Computed values

When the interface between crystalline NbAlC2 and a-ZrO2 is calculated with r2SCAN meta-GGA (remark: a learned potential made the glass), the workfunction of the detached gate metal is 4.345 eV and the unrelaxed work of adhesion is 2.854 J/m^2.
When the interface between crystalline AgTa and a-ZrO2, interfacial oxygen 7 nm⁻² is calculated with r2SCAN meta-GGA (remark: a learned potential made the glass), the workfunction of the detached gate metal is 4.704 eV and the unrelaxed work of adhesion is 2.323 J/m^2.
We ran r2SCAN meta-GGA on the interface between crystalline V3AlN4 and a-HfO2 (remark: a learned potential made the glass) and found that its workfunction of the detached gate metal is 3.093 eV and its unrelaxed work of adhesion is 1.932 J/m^2.
When NiTi on amorphous Al2O3 is calculated with r2SCAN meta-GGA (remark: a learned potential made the glass), the workfunction of the detached gate metal is 3.587 eV and the unrelaxed work of adhesion is 2.907 J/m^2.